## Ag2ZnGeTe4 in P3m1, #156
Boltzmann equation in r²SCAN+rVV10 results
mean relative phonon linewidth at 300 K (BTE, r2SCAN): 8.92 %